DFT results

1. Th5CSb3 (space group P63/mcm): r²SCAN bulk modulus 94 GPa
2. ZnSe: r2SCAN+rVV10 bulk modulus 68 GPa; vs experimental value: bulk modulus = 62.4 GPa (zincblende)
3. hexagonal Bi2Ge2Te5: r2SCAN+rVV10 bulk modulus 35 GPa
4. Hf2B2N (space group R-3m): GGA-PBEsol bulk modulus 268 GPa
5. Gd3O2F4 (space group I4/mmm): SevenNet-0 (machine-learned potential) bulk modulus 86 GPa
6. RbLi(NO3)2 (space group R-3): r²SCAN bulk modulus 24 GPa
7. ScCu2Si2 (space group I4/mmm): r²SCAN bulk modulus 131 GPa
8. La2ZnNiO6 (space group R-3): r²SCAN bulk modulus 175 GPa
9. CaZnCuGe2 (space group I-4m2): GGA-PBEsol bulk modulus 79 GPa
10. Ca2Pd4InSb3 (space group P-4m2): r²SCAN bulk modulus 85 GPa
11. RbMg(CO3)F (space group P-62m): r²SCAN bulk modulus 71 GPa
12. C18H18N8Pd (space group P-1): r2SCAN+rVV10 bulk modulus 14 GPa
13. Mg2ZnWN4 (space group I-42m): r²SCAN bulk modulus 141 GPa
14. Sc2Ir5InB2 (space group P4/mbm): r²SCAN bulk modulus 233 GPa
15. Ca4Pd2Ag5 (space group P2/m): r²SCAN bulk modulus 55 GPa
16. BeCN2 (space group I-4m2): r²SCAN bulk modulus 126 GPa
17. Ru-1212 (Sr2EuCu2RuO8) (space group P4/mmm): r²SCAN bulk modulus 148 GPa
18. C14H10Cl2Cu2N4 (space group P2_1/c): r2SCAN+rVV10 bulk modulus 16 GPa
19. Co6Zn3Si2Ge (space group Cmmm): HSE bulk modulus 203 GPa
20. CuPdF4 (space group C2/m): r²SCAN bulk modulus 93 GPa
21. La2Cu2Al5Ga (space group Amm2): GGA-PBEsol bulk modulus 89 GPa
22. Zr2Ir (space group I4/mcm): r²SCAN bulk modulus 140 GPa
23. FeCoPt (space group Imm2): r²SCAN bulk modulus 210 GPa
24. Sr4MgRh3O12 (space group Im-3m): r²SCAN bulk modulus 152 GPa
25. BaAu3Si (space group P4/nmm): r²SCAN bulk modulus 74 GPa
26. Ni2FeSnO6 (space group R3): r2SCAN+U bulk modulus 195 GPa
27. CaCoRuB2 (space group I-4m2): r²SCAN bulk modulus 89 GPa
28. B3N2P (space group I-4m2): GGA-PBEsol bulk modulus 274 GPa
29. Y2GaCrO6 (space group P2_1/c): r²SCAN bulk modulus 205 GPa
30. Mn3NiIr12 (space group P4/mmm): r²SCAN bulk modulus 292 GPa
31. W2O5 (space group P2/m): r2SCAN+U bulk modulus 213 GPa
32. MoMn2GeN (space group P4/mbm): r²SCAN bulk modulus 148 GPa